- HgZn3SeTe3 in R3m: HSE06 conventional cell volume (hexagonal axes, 24 atoms) 696.6 Å³
- In3Al3P2Sb4 in P3m1: PET-MAD-S 1.6 (machine-learned potential) unit cell volume (12 atoms) 347.3 Å³
- AlPS3Se in P1: PBEsol unit cell volume 137.4 Å³, number of formula units Z 1
- ZrS3 in P21/m: HSE06+D3(BJ) unit cell volume (8 atoms) 158.0 Å³, volume per atom 19.75 Å³
- HfAs in Fm-3m: PET-OMAD-S (machine-learned potential) volume of the conventional unit cell 153.8 Å³, number of formula units Z 4
- MnCr2TcO6 in R3: r2SCAN+U cell volume (hexagonal axes) 313.2 Å³, number of formula units Z 3
- YAg2 in I4/mmm: r2SCAN unit cell volume (6 atoms) 127.4 Å³
- BiInSb2Te6 in Cm: PBE+D3(BJ) volume of the unit cell 634.6 Å³, number of formula units Z 2, volume per atom 31.73 Å³
- Sn3Ge3Se2STe3 in Cm: PBEsol unit-cell volume (Z = 2) 623.6 Å³, volume per atom 25.98 Å³
- BiAlBr6 in P-1: r2SCAN+rVV10 volume of the conventional unit cell 520.3 Å³, number of formula units Z 2
- AgAlSnSe4 in Imma: PBEsol cell volume (28 atoms) 661.3 Å³, volume per atom 23.62 Å³
- Rh2Ir2Si3As in P2_1/c: r2SCAN unit cell volume 462.1 Å³, number of atoms in the cell 32, volume per atom 14.44 Å³
- Sn5S2Se3 in R-3m: PET-OMat-S (machine-learned potential) cell volume (hexagonal axes) 799.1 Å³, number of formula units Z 3
- Sn2SSe in Pmn21: r2SCAN+rVV10 cell volume V 208.0 Å³, number of atoms in the cell 8
- K2ZrF6 (potassium hexafluorozirconate) in C2/c: PBE unit cell volume 552.5 Å³, number of formula units Z 4, volume per atom 15.35 Å³
- WSb2 in Pnnm: PBEsol unit cell volume (6 atoms) 135.4 Å³, volume per atom 22.56 Å³